Simulation summary

At the r2SCAN meta-GGA level, W3Cu2SiC (Fd-3m) shows a total spin moment per formula unit of 0.00 μB. According to HSE06+D3, HfGeTe4 (Cmc21) has a net magnetic moment of 0.00 μB per formula unit. At the r2SCAN+rVV10 level, Sc5SbTe4 (R-3m) shows a net magnetic moment of 0.00 μB per formula unit. According to r2SCAN+rVV10, Dy2NCl3 (Pbcn) (remark: 4f moments left out) has a magnetic moment per formula unit of 0.00 μB. According to DFT (PBEsol), Cu5Co (C2/m) (remark: other calculations of this phase find no net moment) has a magnetic moment of 1.33 μB per formula unit. According to r2SCAN meta-GGA, MgBa2F6 (I4/mmm) has a total magnetic moment of 0.00 μB/formula unit. At the r2SCAN meta-GGA level, HgInPb (P3m1) shows a net moment per formula unit of 0.00 μB. At the r2SCAN meta-GGA level, AgRuV2 (P4/nmm) shows a magnetic moment per formula unit of 0.00 μB. According to r2SCAN meta-GGA, Ga3Cr (P42/mnm) has a total magnetic moment per formula unit of 0.00 μB. According to r2SCAN+D3, dicalcium cuprate (Immm) (remark: in its own antiferromagnetic order) has a magnetic moment of 0.00 μB/formula unit. At the DFT (PBEsol) level, manganese hexafluorozirconate (R-3) (remark: other calculations of this phase find no net moment) shows a magnetic moment of 5.00 μB per formula unit. According to HSE06 hybrid DFT, BaCu3InS4 (Ama2) has a total magnetic moment per formula unit of 0.00 μB. At the r2SCAN meta-GGA level, Fe2PtNi (I4/mmm) shows a magnetic moment of 7.04 μB/formula unit. According to r2SCAN+rVV10, BaGaGeH (P3m1) has a magnetic moment of 0.00 μB/formula unit. According to r2SCAN+U, Ni2Ba3SeO9 (R3m) has a total spin moment of 0.00 μB per formula unit. According to r2SCAN meta-GGA, NiMn2 (I4/mmm) has a total magnetic moment of 0.00 μB/formula unit. At the rev-vdW-DF2 level, NiAs-type ferrous telluride (remark: other calculations of this phase find no net moment) shows a total spin moment of 1.64 μB/formula unit. According to HSE06 hybrid DFT, ZnPt2Fe (P4/mmm) has a magnetic moment per formula unit of 3.78 μB. At the r2SCAN+U level, BiFe2SbO6 (Cmc21) shows a magnetic moment per formula unit of 0.00 μB. According to r2SCAN+rVV10, Sr3PbSe4 (Pm-3m) has a total spin moment per formula unit of 0.00 μB. At the r2SCAN+rVV10 level, GaRb2BrF4 (P4/mmm) shows a magnetic moment of 0.00 μB/formula unit. According to vdW-DF2, CuRhCe2Ge4 (Amm2) (remark: another spin order may be lower) has a net moment m per formula unit of 1.18 μB. At the HSE06+D3(BJ) level, VSn2Se5S (Cm) (remark: another spin order may be lower) shows a magnetic moment per formula unit of 1.00 μB. According to r2SCAN meta-GGA, calcium tetrafluoroborate (I41/acd) has a net moment per formula unit of 0.00 μB.